Task: estimate the WC result for CaMn2NP (Cmcm, no. 63).
Answer: net magnetic moment 0.41 μB per atom

Task: estimate the LAK result for Fe5CoZn2 (Pbam).
Answer: net magnetic moment 1.85 μB per atom

Q: What does r2SCAN give for Na4Ca2MgSi2N6 (C2/m, no. 12)?
A: The net magnetic moment is 0.00 μB per atom.

Task: estimate the r²SCAN+U result for the calcium europium chromium oxide CaEuCr2O6 (Pmn21, no. 31).
Answer: net magnetic moment 1.10 μB per atom